Simulation summary

Compound  Symmetry  Case  Method  Remark  Electron effective mass [m₀]
Ba2SrV2O8  R-3m  -  OFR2  -  1.96
GeVO4  I41md  -  r2SCAN+U  -  4.00
Y2Ge2O7 (yttrium digermanate)  P-1  -  r²SCAN  -  0.50
KMnHP3O10  C2/c  -  r2SCAN+U  -  0.94
Ca2IClF2  P4mm  -  r2SCAN+rVV10  -  0.71
Rb2PtBr2Cl4  I4/mmm  -  r2SCAN+rVV10  -  0.61
FrAgUSe3  Cmcm  -  r2SCAN+rVV10  -  2.60
Al4GaP4As  Imm2  -  r²SCAN  doubtful  0.34
NaTl2IrCl6  Fm-3m  -  r2SCAN+rVV10  -  0.70
CuAuSe2S2  P21/m  -  r²SCAN  -  0.33
HfZrRh2P2  R3m  -  LAK  -  0.36
Lu2ScAuO6  P-1  -  mBJ  -  1.93
TlCuPdCl6  C2  -  r2SCAN+rVV10  -  2.30
RuAs4  C2221  -  HSE12s+SOC  -  0.39
C6H5ClN2O2  P-1  -  r2SCAN+rVV10  -  6.60
CaCo4(TeO3)4Cl2  C2/c  -  r2SCAN+U+rVV10  -  3.70
Cs2MgSi  Cmcm  -  PBEsol  doubtful  0.15
(C10H10N2I)(PF6)  C2/m  -  r2SCAN+rVV10  -  3.50
CdPdTeO6  P-31c  -  r²SCAN  -  1.70
MgHg4Se5  I-4  -  HSE06  -  0.05
Na3Tl3CrO8  R-3m  -  r²SCAN  -  0.76
Rb2PbSn2Se4  C2/m  -  r²SCAN  -  0.31
C20H10N4O2  P-1  at 2 GPa  rVV10  -  1.48
iron orthovanadate-IV  -  -  r2SCAN+U  -  4.00